First-principles data

YRhAl5 in P4/mmm / DFT-r2SCAN / mean interband ε2 from 800 to 2500 nm: 20